According to HSE06 + spin-orbit coupling, the Hg0.25Zn0.3125Cd0.4375Te/MgTe0.9375Se0.0625 heterojunction on a (001) MgTe0.9375Se0.0625 substrate has a band offset CBM(second layer) − CBM(first layer) of 1.108 eV, a band offset VBM(first layer) − VBM(second layer) of 0.870 eV, a calculated band gap Eg of the first layer of 0.939 eV and a calculated band gap Eg of the second layer of 2.918 eV.
At the r2SCAN+U level, Cu2NiWO5 [P4/nmm] shows a mean atomic volume of 13.8 Å3/atom.
According to DFT (r2SCAN), CuIn3La3Pd2 [P-62m, no. 189] has a principal EFG component Vzz at the In site of 4.64 ×10²¹ V/m², an indium electric field gradient (EFG) asymmetry parameter of 0.76, an abs(CQ) for In of 86.7 MHz and an In NQR frequency ν_NQR (highest line) of 13.8 MHz.
At the r2SCAN+rVV10 level, AsBa2CuP [Cmc21, no. 36] shows a mean Bader charge on barium atoms of 1.31 e, a mean Bader charge on copper atoms of 0.01 e, a mean Bader charge on arsenic atoms of -1.32 e and a mean Bader charge on phosphorus atoms of -1.31 e.